Simulation summary

tetragonal ZnGaAlSe4 [I-4], at a temperature of 300 K by DFT (r2SCAN) => Λ_median of heat-carrying phonons 120 nm, median heat-carrier speed 2.2 km/s, median heat-carrier lifetime 50 ps
hexagonal WSe2 [P6_3mc], at a temperature of 600 K by r2SCAN+rVV10 => Λ_median of heat-carrying phonons 73 nm, median heat-carrier speed 2.6 km/s, median heat-carrier lifetime 24 ps
cubic pyrochlore Y2Ge2O7, at a temperature of 600 K by DFT (r2SCAN) => Λ_median of heat-carrying phonons 23 nm, median heat-carrier speed 4.3 km/s, median heat-carrier lifetime 6.0 ps
willemite-type Zn2GeO4, at a temperature of 300 K by DFT (r2SCAN) => Λ_median of heat-carrying phonons 49 nm, median heat-carrier speed 2.3 km/s, median heat-carrier lifetime 15 ps
rhombohedral Zr3O [R32], at a temperature of 300 K by DFT (r2SCAN) => Λ_median of heat-carrying phonons 44 nm, median heat-carrier speed 2.9 km/s, median heat-carrier lifetime 17 ps
monoclinic Sr3B2Se6 [C2/c], at a temperature of 600 K by r2SCAN+rVV10 => Λ_median of heat-carrying phonons 8.0 nm, median heat-carrier speed 2.1 km/s, median heat-carrier lifetime 3.6 ps
cubic Sc3SbTe3 [I4_132], at a temperature of 600 K by r2SCAN+rVV10 => Λ_median of heat-carrying phonons 21 nm, median heat-carrier speed 1.9 km/s, median heat-carrier lifetime 13 ps
La3NiGaS7 [P63], at 600 K by DFT (r2SCAN) => Λ_median of heat-carrying phonons 23 nm, median heat-carrier speed 2.4 km/s, median heat-carrier lifetime 7.2 ps
cubic ZrRhAs [F-43m], at a temperature of 600 K by DFT (r2SCAN) => Λ_median of heat-carrying phonons 21 nm, median heat-carrier speed 2.7 km/s, median heat-carrier lifetime 7.1 ps
trigonal MgRu2O6 [P321], at a temperature of 600 K by DFT (r2SCAN) => Λ_median of heat-carrying phonons 39 nm, median heat-carrier speed 4.3 km/s, median heat-carrier lifetime 8.8 ps
NiSi3P4 [I-42m], at 600 K by DFT (r2SCAN) => Λ_median of heat-carrying phonons 95 nm, median heat-carrier speed 4.0 km/s, median heat-carrier lifetime 20 ps
hexagonal GaSe [P-6m2], at a temperature of 600 K by r2SCAN+rVV10 => Λ_median of heat-carrying phonons 63 nm, median heat-carrier speed 2.2 km/s, median heat-carrier lifetime 22 ps